Within r²SCAN, Hg2Tl2RbCsS4 [#3] is found to have a lowest ω_opt(Γ) (< 0 if imaginary) of 13.37 1/cm, an average electronic part of the relative permittivity of 4.594 and an isotropically averaged refractive index n(λ → ∞) of 2.143. Within GAM, Ga2AsSb [P3m1] (at 4 GPa) is found to have a lowest ω_opt(Γ) (< 0 if imaginary) of 34.58 1/cm.